{"formula": "Cu3SbSe3", "sg": "Pnma", "case": "interstitial Cu", "xc": "r2SCAN with HSE06 band edges", "transition level above valence band (+1/-1) [eV]": 0.95, "transition level below conduction band (+1/-1) [eV]": 0.37}
{"formula": "amorphous InGaZnO4", "case": "Cd on Zn's site, mean over sites", "xc": "HSE06", "remark": "this method failed its lab check; a learned potential made the glass", "transition level above valence band (+1/0) [eV]": 0.46, "transition level below conduction band (+1/0) [eV]": 2.24}
{"formula": "Ca₃Al₂O₆ (C3A)", "sg": "No. 139", "case": "V_Ca, 4e Wyckoff site, (x, y, z) = (0, 0, 0.18)", "xc": "r2SCAN with HSE06 band edges", "remark": "further charges may be stable", "transition level above valence band (-1/-2) [eV]": 0.84, "transition level below conduction band (-1/-2) [eV]": 3.37}
{"formula": "tetragonal perovskite lead titanium oxide", "case": "Feᵢ", "xc": "r2SCAN with HSE06 band edges", "remark": "further charges may be stable", "transition level above valence band (+1/0) [eV]": 2.57, "transition level below conduction band (+1/0) [eV]": 0.50}
{"formula": "Ag2GeTe2S", "sg": "Cmc21", "case": "Ag vacancy", "xc": "r2SCAN+rVV10 with HSE06 band edges", "transition level above valence band (0/-1) [eV]": 0.05, "transition level below conduction band (0/-1) [eV]": 0.63}
{"formula": "ZnO (zinc monoxide)", "sg": "No. 186", "case": "N_O, Wyckoff site 2b, x = 1/3, y = 2/3, z = 0.96", "experiment": "ZnO (wurtzite, P63mc): defect level above the valence band = 209 meV (for N, acceptor, bulk ZnO, DAP photoluminescence)", "xc": "r2SCAN with HSE06 band edges", "remark": "further charges may be stable", "transition level above valence band (0/-1) [eV]": 1.65, "transition level below conduction band (0/-1) [eV]": 0.79}
{"formula": "GeO₆Si₂", "sg": "No. 15", "case": "Hᵢ", "xc": "r2SCAN with HSE06 band edges", "transition level above valence band (+1/-1) [eV]": 4.53, "transition level below conduction band (+1/-1) [eV]": 2.10}
{"formula": "Dion–Jacobson layered perovskite Ba₂CsO₁₀Ta₃", "case": "Oᵢ", "xc": "r2SCAN with HSE06 band edges", "transition level above valence band (+2/+1) [eV]": 0.68, "transition level below conduction band (+2/+1) [eV]": 2.70, "transition level above valence band (+1/0) [eV]": 1.46, "transition level below conduction band (+1/0) [eV]": 1.92, "transition level above valence band (0/-2) [eV]": 2.90, "transition level below conduction band (0/-2) [eV]": 0.48}
{"formula": "trigonal yttrium oxide sulfide", "case": "V_O", "xc": "r2SCAN with HSE06 band edges", "transition level above valence band (-1/-2) [eV]": 4.13, "transition level below conduction band (-1/-2) [eV]": 0.01}
{"formula": "AlBCu₂S₄", "sg": "No. 82", "case": "N_S", "xc": "DD-RSH-CAM", "transition level above valence band (0/-1) [eV]": 1.25, "transition level below conduction band (0/-1) [eV]": 2.33}
{"formula": "monoclinic hafnium dioxide", "sg": "No. 14", "case": "S_O-W_Hf", "xc": "PBE0", "remark": "S_O–W_Hf(+6) may not be converged; the host may rearrange around S_O–W_Hf(+6); a level of S_O–W_Hf may be missing", "transition level above valence band (+6/+4) [eV]": 1.51}
{"formula": "B₃FMg₅O₉", "sg": "No. 62", "case": "F_O, crystallographic site 8d, x/a = 0.01, y/b = 0.14, z/c = 0.81", "xc": "DD-RSH-CAM", "transition level above valence band (+1/-1) [eV]": 6.98, "transition level below conduction band (+1/-1) [eV]": 2.87}